First-principles data

Cu (111)/Os (10-10) junction, fit 2 | r²SCAN+rVV10 | W_sep 4.19 J/m2 | shortest distance across the interface 2.42 Å | contact potential difference Φ(Cu) − Φ(Os) -0.467 eV